With Tersoff (force field), we obtain for ordered Si0.5Ge0.5 (R3m) a volume of the unit cell (hexagonal axes, 24 atoms) of 510.6 Å³.
Calculations on U2BN (R-3m) with r2SCAN meta-GGA yield a cell volume V (hexagonal axes) of 337.0 Å³ and a number of formula units Z of 6.